α-trisilicon tetranitride; HSE; magnetic moment: 0.00 μB/formula unit
BaCaZr2O6 (I4mm); HSE; total magnetic moment per formula unit: 0.00 μB
scheelite hafnium germanate; r2SCAN+rVV10; net magnetic moment: 0.00 μB per formula unit
Ca9Mo2O9 (I4/mmm); r²SCAN; magnetic moment per formula unit: 0.00 μB
Fe2O4B warwickite (P2_1/c); r2SCAN+U; total magnetic moment: 0.00 μB per formula unit
cubic OsRuMnV (F-43m); r²SCAN; magnetic moment: 4.01 μB/formula unit
tetragonal AuLiNi6Pt4 (I4/mmm); AM05 (remark: another spin order may be lower); net moment: 4.23 μB/formula unit
Pd2P3S (Pbcn); r2SCAN+rVV10; magnetic moment: 0.00 μB per formula unit
trigonal MoMgF6 (P-31c); HSE (remark: other calculations of this phase find no net moment); total magnetic moment: 2.0 μB/formula unit
cubic sodium tetraselenoantimonate; r²SCAN; magnetic moment: 0.00 μB per formula unit
B-niobia; HSE; total magnetic moment per formula unit: 0.00 μB
tetragonal GaRaBO4 (I-4); r²SCAN; net magnetic moment: 0.00 μB per formula unit
cubic BiNi4Lu (F-43m); r²SCAN; net magnetic moment: 1.70 μB per formula unit
Ca3LaP3 (P213); r²SCAN; total magnetic moment per formula unit: 0.00 μB
orthorhombic Au3NaO2 (Ibam); HSE; net magnetic moment: 0.00 μB per formula unit
La5Cu4GaAl15 (P1); r²SCAN; magnetic moment: 0.00 μB per formula unit